Computed values

Lu5Pb3 (P63/mcm)
functional: r2SCAN
electric field gradient V_zz at Pb: 22.6 ×10²¹ V/m²
η_Q(Pb): 0.04